| crystal | space group | method | remark | magnetic moment per formula unit [μB] |
|---|---|---|---|---|
| hexagonal GdPdCd | P-62m | BEEF-vdW | - | 7.21 |
| Hf3Zr3N8 | R3 | r2SCAN+rVV10 | - | 0.00 |
| tetragonal UCuPO | P4/nmm | LDA+U | other calculations of this phase find no net moment | 2.00 |
| orthorhombic Sr<sub>5</sub>Rh<sub>10</sub>Ni<sub>4</sub>B<sub>10</sub> | Fmmm | PBE | - | 0.00 |
| trigonal Mn<sub>2</sub>NiPt<sub>9</sub> | P-3m1 | PBEsol+SOC | another spin order may be lower | 9.13 |
| monoclinic Al<sub>2</sub>GeSb<sub>2</sub> | P2<sub>1</sub> | r2SCAN+rVV10 | - | 0.00 |
| orthorhombic TiSnO<sub>4</sub> | Pmn2<sub>1</sub> | r2SCAN | - | 0.00 |
| hexagonal Ca<sub>2</sub>Ni<sub>12</sub>As<sub>7</sub> | P-6 | r2SCAN | - | 0.00 |
| Co2Ga2Se5 | P-3m1 | LDA | - | 0.49 |
| monoclinic Rh<sub>8</sub>CoNi | P2/m | PBEsol | another spin order may be lower | 2.78 |
| orthorhombic Na<sub>2</sub>Ta<sub>3</sub>W<sub>6</sub>H<sub>11</sub> | Imm2 | r2SCAN | - | 0.00 |
| monoclinic Zn<sub>2</sub>ZrO<sub>4</sub> | Cc | r2SCAN | - | 0.00 |
| MnIrO4 | Cmmm | r2SCAN+U | - | 2.13 |
| rhombohedral calcium zirconium borate | R-3 | rev-vdW-DF2 | - | 0.00 |
| tetragonal Fe<sub>3</sub>Co<sub>3</sub>Cd<sub>2</sub>C<sub>2</sub> | P4mm | PBE | another spin order may be lower | 5.48 |
| tetragonal Li<sub>2</sub>ZnSiS<sub>4</sub> | I-4 | r2SCAN | - | 0.00 |
| rhombohedral ZnMnF<sub>6</sub> | R-3 | r2SCAN+U | - | 3.00 |
| monoclinic TlSn<sub>4</sub>S<sub>8</sub> | C2/m | r2SCAN+rVV10 | - | 0.00 |
| Pd13Tl3 | Amm2 | r2SCAN | - | 0.00 |
| orthorhombic MgCdCo<sub>2</sub>O<sub>4</sub> | Cmmm | EV93 | another spin order may be lower | 5.85 |
| rhombohedral cesium hexafluoroosmate(V) | R-3m | r2SCAN | other calculations of this phase find no net moment | 3.00 |
| tetragonal LaMnPO | P4/nmm | HSE06 | - | 0.00 |
| tetragonal LaCrBC | P4<sub>1</sub> | PBE | another spin order may be lower | 2.10 |
| Co3Si | P63/mmc | r2SCAN | - | 4.0 |